First-principles data

La$_6$YAg$_5$ in Cmmm, no. 65
functional: r²SCAN
avg. Bader charge (La): 1.10 e
avg. Bader charge (Y): 0.74 e
avg. Bader charge (Ag): -1.47 e

Ni$_4$CuZn$_7$ in P$\bar{1}$, no. 2
functional: r²SCAN
plasma frequency ω$_p$: 5.55 eV
RMS Fermi velocity: 5.92 ×10⁵ m/s
ρ·λ: 10.0 ×10⁻¹⁶ Ω m²
minimum plasma frequency: 4.73 eV
ω$_p$,max: 6.00 eV
product of resistivity and electron mean free path along the most favourable axis: 8.70 ×10⁻¹⁶ Ω m²

Ta2Zn3Al14Si in P4/mmm
functional: r²SCAN
mass per unit volume: 5.14 g/cm³
ΔE vs. competing phases: 114 meV/atom
cohesive energy E$_c$: 3.80 eV atom⁻¹
Fermi-level density of states: 0.33 per eV per atom

La$_4$Pd$_2$N in C2/m, no. 12
functional: r²SCAN
remark: metallic, and in good metals electrons carry most of the heat
bulk modulus divided by modulus of rigidity: 2.82
longitudinal wave velocity: 3.54 km s⁻¹
sound velocity v$_T$ (shear mode): 1.74 km s⁻¹
mean acoustic wave velocity: 1.95 km s⁻¹
θ$_D$: 198 K
glass limit of κ$_{lat}$: 0.45 W/mK

Zn$_3$Mn$_3$O$_8$ in C2/m, no. 12, (001) face, a half layer of Mn termination above Zn, from the bulk band edges
functional: r²SCAN
surface ionisation energy: 3.4 eV

wurtzite GaSb in P6$_3$mc, no. 186, H$_{\mathrm{i}}$, optimal growth conditions for forming the defect
functional: r2SCAN+rVV10 with HSE06 band edges
defect formation energy with E$_F$ halfway between the VBM and CBM: 1.75 eV

Mn$_4$Ir$_2$GaSi in P$\bar{4}$m2, no. 115
functional: r²SCAN
C$_{11}$: 257 GPa
C$_{12}$: 115 GPa
C$_{13}$: 129 GPa
C$_{33}$: 232 GPa
C$_{44}$: 102 GPa
C$_{66}$: 109 GPa

Ni$_3$O$_8$ in R$\bar{3}$, no. 148
functional: r²SCAN
remark: not the ground state; doubtful: two programs disagree under PBEsol
heat of formation: -0.6 eV atom⁻¹

RuMo2S4 in P-1, (010) surface, ending in S over MoS
functional: r²SCAN
outward relaxation of surface S atoms relative to the slab center: 0.04 Å

Mn$_3$Cr$_2$Sn(PO$_4$)$_6$ in P1, no. 1
functional: r2SCAN+U
number of 3d electrons per manganese atom in filled states: 5.0
barycentre of the filled part of the Mn 3d band referenced to the valence band edge E$_v$: -3.66 eV
number of 3d electrons per chromium atom in filled states: 4.0
barycentre of the filled part of the Cr 3d band referenced to the valence band edge E$_v$: -4.07 eV
number of 5s electrons per tin atom in filled states: 0.6
barycentre of the filled part of the Sn 5s band referenced to the valence band edge E$_v$: -10.04 eV

BaSrZnWO6 in F-43m
functional: r²SCAN
energy above the hull (EAH): 13 meV/atom
cohesive energy E$_c$: 5.73 eV atom⁻¹
mass per unit volume: 7.29 g/cm³
E$_{form}$ (SOC): -2.689 eV atom⁻¹

tetragonal Ag$_2$CdI$_4$ in I$\bar{4}$2m, no. 121, electron carriers
functional: HSE06+SOC
Seebeck coefficient α for a doping density of 1e+18/cm³ at 300 K: -324 uV/K
Seebeck coefficient α for a doping density of 1e+19/cm³ at 300 K: -145 uV/K
Seebeck coefficient α for a doping density of 1e+20/cm³ at 300 K: -40 uV/K